C$_{10}$H$_{9}$F$_{3}$N$_{2}$O (P2$_{1}$)
functional: r2SCAN+rVV10
formation energy from the elements: -0.4 eV per atom

SnPbCl2I2 (P-1)
functional: r2SCAN+rVV10
formation energy from the elements: -1.1 eV per atom

InPdZrLi (P-43m)
functional: AM05
remark: doubtful: it includes the strain energy of another functional's geometry
formation energy from the elements: -0.5 eV per atom

PtKRbC$_{2}$ (P3m1)
functional: r2SCAN meta-GGA
formation energy from the elements: -0.2 eV per atom